Simulation summary

Crystal  Space group  Method  K0 [GPa]
Pr2Co12P7  #174  r²SCAN  187
K3La(AsO4)2  #4  r²SCAN  50
Cu2Ga2TeS3  #5  r²SCAN  75
Ca2FeTa2O8  #15  r2SCAN+U  108
LaNiPtZn  #160  r²SCAN  91
Rh5B4  #194  r²SCAN  269
NbCoIr  #194  r²SCAN  261
V5Ge  Cmmm  r²SCAN  187
La3In5O12  #230  r²SCAN  131
Y2NiIn  #123  r²SCAN  73
Na2TlSb  #225  r2SCAN+rVV10  29
Sc8Cu2Ga  #12  r²SCAN  67